Formula	Symmetry	Theory	Result
Sr6PdZn5	Cmmm	r2SCAN meta-GGA	elastic constant (C44) 19.3 GPa; elastic constant (C55) 18.9 GPa; elastic constant (C66) 14.1 GPa
Mg2OSe	Pmmn, No. 59	r2SCAN meta-GGA	elastic constant (C44) 65.3 GPa; elastic constant (C55) 32.8 GPa; elastic constant (C66) 89.0 GPa
Ru2MgSi2	P4/mbm, No. 127	r2SCAN meta-GGA	elastic constant (C11) 294 GPa; elastic constant (C12) 189 GPa; elastic constant (C13) 95.1 GPa; elastic constant (C33) 436 GPa; elastic constant (C44) 83.8 GPa; elastic constant (C66) 64.1 GPa
CuPdHf	I4mm, No. 107	r2SCAN meta-GGA	elastic constant (C11) 206 GPa; elastic constant (C12) 153 GPa; elastic constant (C13) 117 GPa; elastic constant (C33) 301 GPa; elastic constant (C44) 65.5 GPa; elastic constant (C66) 114 GPa
CaAgF3	Pnma	r2SCAN meta-GGA	elastic constant (C44) 13.3 GPa; elastic constant (C55) 29.2 GPa; elastic constant (C66) 19.1 GPa
TiEuLiO4	Pbcm, No. 57	r2SCAN meta-GGA	elastic constant (C11) 107 GPa; elastic constant (C12) 110 GPa; elastic constant (C13) 102 GPa; elastic constant (C22) 228 GPa; elastic constant (C23) 66.7 GPa; elastic constant (C33) 236 GPa
Ti2Er2O7 pyrochlore	-	r2SCAN meta-GGA	elastic constant (C11) 379 GPa; elastic constant (C12) 127 GPa; elastic constant (C44) 107 GPa
Ga12CoSc4	Im-3m, No. 229	r2SCAN meta-GGA	elastic constant (C11) 180 GPa; elastic constant (C12) 53.7 GPa; elastic constant (C44) 54.1 GPa
MgCr2O10P2	P1, No. 1	r2SCAN+U	elastic constant (C24) 10.7 GPa; elastic constant (C25) 3.2 GPa; elastic constant (C26) -8.4 GPa; elastic constant (C34) -23.2 GPa; elastic constant (C35) -29.5 GPa; elastic constant (C36) 7.3 GPa
Ca4Ga3Si	Pmm2	r2SCAN meta-GGA	elastic constant (C44) 27.0 GPa; elastic constant (C55) 34.3 GPa; elastic constant (C66) 40.4 GPa
SrNiO3	Pm-3m	r2SCAN+U	elastic constant (C11) 253 GPa; elastic constant (C12) 81.6 GPa; elastic constant (C44) 59.4 GPa
PbRbAs	P63mc, No. 186	r2SCAN+rVV10	elastic constant (C11) 46.8 GPa; elastic constant (C12) 18.0 GPa; elastic constant (C13) 16.7 GPa; elastic constant (C33) 36.2 GPa; elastic constant (C44) 16.7 GPa
Bi6O5F8	P1, No. 1	r2SCAN meta-GGA	elastic constant (C24) -9.3 GPa; elastic constant (C25) -3.8 GPa; elastic constant (C26) 1.9 GPa; elastic constant (C34) -10.9 GPa; elastic constant (C35) -2.2 GPa; elastic constant (C36) 0.0 GPa
La4GeBiS2	P2/m	r2SCAN+rVV10	elastic constant (C44) 52.6 GPa; elastic constant (C55) 51.4 GPa; elastic constant (C66) 41.5 GPa; elastic constant (C15) -22.2 GPa; elastic constant (C25) 17.4 GPa; elastic constant (C35) 2.3 GPa
AgBaNaGeS4	I-4, No. 82	r2SCAN meta-GGA	elastic constant (C11) 77.8 GPa; elastic constant (C12) 36.0 GPa; elastic constant (C13) 28.8 GPa; elastic constant (C33) 53.0 GPa; elastic constant (C44) 17.6 GPa; elastic constant (C66) 17.2 GPa
AlLaH6	R-3m, No. 166	r2SCAN meta-GGA	elastic constant (C11) 136 GPa; elastic constant (C12) 25.3 GPa; elastic constant (C13) 18.4 GPa; elastic constant (C33) 243 GPa; elastic constant (C44) 27.9 GPa; elastic constant (C14) 1.0 GPa
Au3O8C2	P21/c, No. 14	r2SCAN meta-GGA	elastic constant (C44) 30.4 GPa; elastic constant (C55) 24.8 GPa; elastic constant (C66) 27.5 GPa; elastic constant (C15) 13.5 GPa; elastic constant (C25) 10.8 GPa; elastic constant (C35) 5.9 GPa
Au2CoTa	P4mm, No. 99	r2SCAN meta-GGA	elastic constant (C11) 197 GPa; elastic constant (C12) 195 GPa; elastic constant (C13) 170 GPa; elastic constant (C33) 194 GPa; elastic constant (C44) 89.4 GPa; elastic constant (C66) 116 GPa
IrRhCrMo	Pmmm, No. 47	r2SCAN meta-GGA	elastic constant (C11) 436 GPa; elastic constant (C12) 192 GPa; elastic constant (C13) 169 GPa; elastic constant (C22) 368 GPa; elastic constant (C23) 187 GPa; elastic constant (C33) 346 GPa
Au2SrBa3	C2/m, No. 12	r2SCAN+rVV10	elastic constant (C46) 1.3 GPa
Zr6NiSn2H10	P-62c	r2SCAN meta-GGA	elastic constant (C11) 205 GPa; elastic constant (C12) 85.3 GPa; elastic constant (C13) 90.4 GPa; elastic constant (C33) 210 GPa; elastic constant (C44) 51.5 GPa
C4H13N3NiO6V2	P-1, No. 2	r2SCAN+rVV10	elastic constant (C45) -2.1 GPa; elastic constant (C46) 1.0 GPa; elastic constant (C56) -2.4 GPa
YPdAuSi2	I-4m2	r2SCAN meta-GGA	elastic constant (C11) 206 GPa; elastic constant (C12) 79.4 GPa; elastic constant (C13) 111 GPa; elastic constant (C33) 228 GPa; elastic constant (C44) 68.4 GPa; elastic constant (C66) 44.6 GPa
C4H7O2N	P21, No. 4	r2SCAN+rVV10	elastic constant (C46) -1.7 GPa